According to DFT (r2SCAN), Au1 Se5 Y6 in C2/m, monoclinic has a states at the Fermi level of 0.31 per eV per atom.